Calculated properties

Q: What does PBEsol give for CrNi$_{2}$Ag (P4/mmm)?
A: The volume of the conventional unit cell (Z = 1) is 48.36 Å³ and the volume per atom is 12.09 Å³.

Q: What does r²SCAN+rVV10 give for Sr$_{2}$Au$_{3}$ZnSb$_{4}$ (P$\bar{4}$m2)?
A: The unit cell volume is 253.7 Å³ and the number of formula units Z is 1.

Task: estimate the r2SCAN result for La2Pd2Ge3 (Cmcm).
Answer: unit cell volume 593.6 Å³, number of formula units Z 4 and volume per atom 21.20 Å³

Task: estimate the WC result for BeZnSeTe (P3m1).
Answer: unit cell volume (Z = 1) 90.78 Å³ and volume per atom 22.69 Å³